Calculated properties

[r2SCAN+U] La4Mn3TiO12 in P-1: cell volume (Z = 1) = 250.6 Å³
[PET-MAD-S 1.6 (machine-learned potential)] Au2CuSn in Fm-3m: cell volume = 281.7 Å³, number of atoms in the cell = 16